First-principles data

Calculations on Ta(110) in contact with LaOBr(001) (matlockite type) with r2SCAN+rVV10 (remark: this method failed a lab check: a work of adhesion's change between two substrates) yield a work of separation W_sep of 0.52 J m⁻², a work of adhesion (capped at twice the metal surface energy) of 0.52 J m⁻² and a θc of 145 degrees.
With r2SCAN+rVV10, we obtain for the tetragonal SnO(001)/hexagonal ZnO(11-20) interface a work of separation W_sep of 0.79 J m⁻², a shortest interatomic distance across the interface of 2.70 Å and an interfacial dipole energy of -1.16 eV.
With r2SCAN+rVV10, we obtain for Ag(001) in contact with Al2SiO5(001) (andalusite type) (remark: this method failed a lab check: a work of adhesion's change between two substrates) a work of separation W_sep of 0.74 J m⁻², a work of adhesion (capped at twice the metal surface energy) of 0.74 J m⁻² and a θc of 115 degrees.
With r2SCAN+rVV10, we obtain for the hexagonal ZnO(10-10)/cubic CaO(100) interface a work of separation W_sep of 1.16 J m⁻², a shortest interatomic distance across the interface of 2.05 Å and an interfacial dipole energy of 1.59 eV.
Calculations on the monoclinic Nb2O5(100)/cubic LiBr(110) interface with r2SCAN+rVV10 yield a work of separation W_sep of 0.462 J m⁻², a shortest interatomic distance across the interface of 1.98 Å and an interfacial dipole energy of -0.412 eV.
Calculations on the hexagonal Pm(0001)/tetragonal Ca3BN3(110) interface with r2SCAN+rVV10 (remark: this method failed a lab check: work of separation) yield a work of separation W_sep of 1.28 J m⁻².
Calculations on Cc Ga2Se3(010) on Fm-3m Ar(100) with r2SCAN+rVV10 yield a work of separation W_sep of 0.09 J m⁻², a shortest interatomic distance across the interface of 3.77 Å and an interfacial dipole energy of 0.10 eV.
Calculations on Tl(0001) in contact with ZrO2(101) (tetragonal zirconia structure) with r2SCAN+rVV10 (remark: this method failed a lab check: a work of adhesion's change between two substrates) yield a work of separation W_sep of 0.47 J m⁻², a work of adhesion (capped at twice the metal surface energy) of 0.47 J m⁻² and a θc of 90 degrees.
Calculations on the trigonal Ag2F(10-10)/rhombohedral Al2O3(11-23) interface with r2SCAN+rVV10 (remark: this method failed a lab check: work of separation) yield a work of separation W_sep of 1.69 J m⁻².
With r2SCAN+rVV10, we obtain for the hexagonal Re(0001)/hexagonal Ru(0001) interface a work of separation W_sep of 6.57 J m⁻², a shortest interatomic distance across the interface of 2.66 Å and a ΔΦ (Re relative to Ru) of 0.0738 eV.
With r2SCAN+rVV10, we obtain for F-43m GaP(110) on P2/c GdTaO4(001) a work of separation W_sep of 0.768 J m⁻², a shortest interatomic distance across the interface of 1.92 Å and an interfacial dipole energy of 0.757 eV.
Calculations on the rhombohedral CdCl2(0001)/rhombohedral RbPrSe2(10-11) interface, fit 2 with r2SCAN+rVV10 yield a work of separation W_sep of 0.164 J m⁻², a shortest interatomic distance across the interface of 3.25 Å and an interfacial dipole energy of 0.320 eV.
With r2SCAN+rVV10, we obtain for the cubic NbC(100)/B2 ErMg(110) interface a work of separation W_sep of 2.69 J m⁻², a shortest interatomic distance across the interface of 2.26 Å and a ΔΦ (NbC relative to ErMg) of -0.0809 eV.
Calculations on the tetragonal Nb4O5(101)/cubic NdSe(100) interface with r2SCAN+rVV10 yield a work of separation W_sep of 2.01 J m⁻², a shortest interatomic distance across the interface of 2.34 Å and a ΔΦ (Nb4O5 relative to NdSe) of 0.77 eV.
Calculations on the orthorhombic LaFeO3(110)/hexagonal BeO(0001)A interface with r2SCAN+rVV10 yield a work of separation W_sep of 2.31 J m⁻², a shortest interatomic distance across the interface of 1.51 Å and an interfacial dipole energy of 0.625 eV.
Calculations on the fluorite-type NiSi2(111)/orthorhombic SrGd2O4(101) interface with r2SCAN+rVV10 (remark: this method failed a lab check: work of separation) yield a work of separation W_sep of 1.26 J m⁻².